Formula	Symmetry	Case	Method	Result
Ti2GeO5	Imma	-	PET-MAD, harmonic, on a structure that the potential relaxed and DFT didn't	ratio of the lowest phonon gap's upper edge to its lower (1 if there is no gap) by a learned potential 1; zero-point energy by a learned potential 68.6 meV per atom; vibrational entropy at 298 K by a learned potential 145.6 J/(mol K)
V3Zn2	I4/mmm	uniaxial [110] strain of +1.5%	PBEsol+DMFT	electronic heat capacity coefficient γ 12.390 mJ/(mol K²)